Calculated properties

Task: estimate the r²SCAN+U result for Cs31Ti8O31 (P1).
Answer: unit cell volume 1810 Å³ and number of formula units Z 1

Task: estimate the HSEsol result for rutile vanadium(IV) oxide (No. 136).
Answer: unit cell volume 57.04 Å³, number of atoms in the cell 6 and volume per atom 9.507 Å³

Task: estimate the r²SCAN result for MgBa2S3 (No. 62).
Answer: unit cell volume (24 atoms) 671.3 Å³ and volume per atom 27.97 Å³

Task: estimate the r²SCAN result for TaTi2P (No. 63).
Answer: unit cell volume (16 atoms) 246.9 Å³ and volume per atom 15.43 Å³

Task: estimate the r²SCAN result for Mn2As (dimanganese arsenide) (No. 62).
Answer: unit cell volume (12 atoms) 184.2 Å³

Task: estimate the r²SCAN result for Sn2InY (No. 123).
Answer: unit cell volume 101.9 Å³ and number of formula units Z 1

Q: What does r²SCAN give for Zr2Au2N (R-3m)?
A: The unit cell volume (hexagonal axes) is 255.8 Å³ and the number of formula units Z is 3.

Task: estimate the r²SCAN+D3(BJ)-ATM result for LaBiO4 (C2/c).
Answer: unit cell volume 354.0 Å³ and number of formula units Z 4

Q: What does PET-OMAD-S (machine-learned potential) give for chalcopyrite copper indium ditelluride?
A: The unit cell volume is 475.9 Å³ and the number of formula units Z is 4.

Task: estimate the r²SCAN+rVV10 result for CuReO4 (copper(I) perrhenate) (No. 82).
Answer: unit cell volume (12 atoms) 181.3 Å³

Q: What does rev-vdW-DF2 give for double perovskite TaLa2NaO6?
A: The unit cell volume is 277.7 Å³, the number of formula units Z is 2 and the volume per atom is 13.88 Å³.

Q: What does r²SCAN+D3(BJ) give for rock-salt AgCl (Fm-3m)?
A: The unit cell volume is 166.6 Å³, the number of atoms in the cell is 8 and the volume per atom is 20.82 Å³.

Task: estimate the GGA-PBE result for RbSnBr3 (rubidium tin tribromide) (No. 221).
Answer: unit cell volume 201.7 Å³ and number of atoms in the cell 5

Task: estimate the CHGNet 0.3.0 (machine-learned potential) result for NiPdGeSi (No. 11) (remark: doubtful: it relaxed to a cell whose proportions differ from the given one's by over 8%).
Answer: unit cell volume 117.2 Å³, number of atoms in the cell 8 and volume per atom 14.65 Å³

Task: estimate the DFT-LDA result for Ga2Al2AsSb3 (Cm).
Answer: unit cell volume (16 atoms) 425.0 Å³

Q: What does r²SCAN+rVV10 give for GaSbO4 (gallium antimonate) (No. 65)?
A: The unit cell volume (Z = 2) is 128.9 Å³.

Q: What does HISS+SOC give for Nb6CN2 (No. 162)?
A: The unit cell volume (9 atoms) is 119.9 Å³.

Q: What does PET-OMAD-S (machine-learned potential) give for SnRhAgS4 (No. 74)?
A: The unit cell volume (28 atoms) is 553.5 Å³ and the volume per atom is 19.77 Å³.

Task: estimate the HISS result for Ti2B (R3m).
Answer: unit cell volume (hexagonal axes) 234.2 Å³, number of formula units Z 6 and volume per atom 13.01 Å³

Q: What does PET-OMat-S (machine-learned potential) give for Na2V2Br5Cl (Amm2) (remark: not the ground state)?
A: The unit cell volume is 616.7 Å³ and the number of atoms in the cell is 20.

Q: What does GGA-PBEsol give for HfTi2C3 (No. 139)?
A: The unit cell volume is 129.0 Å³, the number of atoms in the cell is 12 and the volume per atom is 10.75 Å³.

Q: What does DFT-LDA give for Sn2Cd4SeTe5 (No. 156)?
A: The unit cell volume (12 atoms) is 323.5 Å³.

Task: estimate the vdW-DF-C09 result for InCdNb6 (No. 200).
Answer: unit cell volume (Z = 1) 145.6 Å³ and volume per atom 18.20 Å³

Task: estimate the PET-OMAD-S (machine-learned potential) result for defect zinc-blende Si3P4.
Answer: unit cell volume (Z = 1) 127.2 Å³

Task: estimate the GGA-PBEsol result for Ga2Ag2STe3 (No. 1).
Answer: unit cell volume (8 atoms) 218.5 Å³

Q: What does HSE give for Ga2InBP4 (No. 160)?
A: The unit cell volume (hexagonal axes, Z = 3) is 465.5 Å³.

Task: estimate the vdW-DF2 result for cubic barium metastannate (No. 221).
Answer: unit cell volume 79.34 Å³ and number of formula units Z 1

Q: What does GGA-PBEsol give for Sc3C2Cl (No. 164)?
A: The unit cell volume (Z = 1) is 87.09 Å³.

Q: What does MACE-MPA-0 (machine-learned potential) give for Sr2PbO4 (P21/c)?
A: The unit cell volume (28 atoms) is 503.7 Å³ and the volume per atom is 17.99 Å³.

Task: estimate the optB88-vdW result for RhCs3F6 (No. 148).
Answer: unit cell volume (hexagonal axes) 636.8 Å³, number of formula units Z 3 and volume per atom 21.23 Å³

Task: estimate the MACE-MPA-0 (machine-learned potential) result for Sn6Cu2Pd3Co (No. 164).
Answer: unit cell volume (Z = 1) 236.0 Å³

Q: What does r²SCAN give for Mo2Ta3C4 (No. 164)?
A: The unit cell volume is 104.6 Å³ and the number of formula units Z is 1.